Calculated properties

Task: estimate the r2SCAN+rVV10 result for RbSrCl3 in Pm-3m.
Answer: ratio of bulk to shear moduli (K/G) 2.19, speed of longitudinal sound waves 3.85 km/s, transverse elastic wave velocity v_t 2.05 km/s, average sound velocity 2.29 km/s, characteristic Debye temperature Θ 208 K and minimal lattice thermal conductivity (k_min) 0.41 W/(m K)

Task: estimate the PBEsol+DMFT result for CoCuTi4 in P4/mmm, No. 123.
Answer: largest persistent d-electron local moment in the paramagnet 0.301 μB, largest instantaneous d-shell magnetic moment 1.675 μB and quasiparticle mass enhancement 1.322

Task: estimate the DFT-r2SCAN result for GaMg4Zn3 in R-3m, No. 166.
Answer: λ at the reflectance dip 520 nm and dip reflectivity R_dip 66 %

Q: What does r2SCAN+rVV10 give for MnPu3Rb4S8 in R-3m, No. 166?
A: The Mn spin moment magnitude (with SOC) is 4.46 μB, the Pu spin moment magnitude (with SOC) is 4.30 μB and the net μ_spin (SOC) is 8.56 μB per formula unit.

Task: estimate the GFN1-xTB (tight binding) result for Al5AsNP3 in Imm2, No. 44.
Answer: lowest zone-centre optic mode frequency (negative when imaginary) 61.96 cm⁻¹

Task: estimate the r2SCAN+D3(BJ) result for HfSe3 in P21/m (+1.5% shear strain between [100] and [010]) (remark: without LO-TO splitting).
Answer: maximum zone-center phonon frequency (no LO-TO splitting) 294 cm⁻¹
In the lab, unstrained HfSe3 (P21/m) shows a highest zone-centre phonon of 295 cm⁻¹ (298 K, Ag mode, Raman).

Q: What does DFT-r2SCAN give for As3La2Rh4Sn in P-4m2, No. 115 (remark: metallic, and in good metals electrons carry most of the heat)?
A: The ratio of bulk to shear moduli (K/G) is 3.52, the speed of longitudinal sound waves is 4.60 km/s, the transverse elastic wave velocity v_t is 2.09 km/s, the average sound velocity is 2.35 km/s, the characteristic Debye temperature Θ is 261 K and the minimal lattice thermal conductivity (k_min) is 0.68 W/(m K).

Task: estimate the r2SCAN+rVV10 result for Ra(AsF6)2 in P1.
Answer: intralayer electron effective mass 0.88 m_e, electron DOS effective mass 0.87 m_e, effective density of states in the conduction band at 300 K 2e+19 per cm³, splitting between the lowest and second-lowest conduction bands 0.74 eV, m_h 49 m_e and m_h* (DOS) 34 m_e

Q: What does r2SCAN+U shifted to the HSE06 gap give for MgO24V12Zn6 in P1, No. 1?
A: The RI at 589 nm (vibration direction 3° from a) is 0.89, the n(589 nm) at 42° from the b axis is 2.31 and the n (λ = 589 nm, E at 22° to c) is 2.66.

Task: estimate the PBEsol+DMFT at 600 K, paramagnetic result for CaNb4O6 in P4/mmm, No. 123.
Answer: DMFT quasiparticle mass enhancement m*/m_b 1.13, DMFT-calculated electronic heat capacity coefficient per f.u. 8.4 mJ/(mol K²), equal-time local moment from DMFT 1.54 μB, long-lived local magnetic moment (DMFT) 0.14 μB and energy gap from paramagnetic DMFT 0.0 eV

Task: estimate the r2SCAN+rVV10 result for Al2Mg2S3Te2 in P-3m1, No. 164.
Answer: electron DOS effective mass 0.97 m_e, effective density of states in the conduction band at 300 K 2.4e+19 per cm³, splitting between the lowest and second-lowest conduction bands 0.08 eV, m_h 0.79 m_e, m_h* (DOS) 1.6 m_e and VB effective density of states at 300 K 5e+19 per cm³

Q: What does BEEF-vdW give for scheelite strontium tungstate in I41/a, No. 88?
A: The mean atomic volume is 16 A^3/atom.

Q: What does r2SCAN+U give for IrV3O8 in Pmmm (remark: the magnetic order is undecided)?
A: The net magnetization is 0.3 μB per atom.

Q: What does DFT-r2SCAN give for potassium difluoroiodate in Pca21, No. 29?
A: The main Raman peak position is 808 cm⁻¹, the percentage of the total Raman spectral area in the strongest line is 24, the Raman efficiency of the strongest peak is 240 ×10⁻⁹ per cm per sr, the total Raman scattering efficiency is 1000 ×10⁻⁹ per cm per sr and the average electronic dielectric constant is 2.58.

Task: estimate the DFT-r2SCAN result for IrK2O6Rb3 in C2/m, No. 12.
Answer: electric field gradient V_zz at K 4.17 ×10²¹ V/m², EFG asymmetry parameter η at the K site 0.12, unsigned quadrupole coupling constant (QCC) of K 6.08 MHz and highest K NQR frequency 3.05 MHz

Q: What does DFT-r2SCAN give for GeLuRh in Pnma, No. 62?
A: The bulk modulus B_0 is 138 GPa.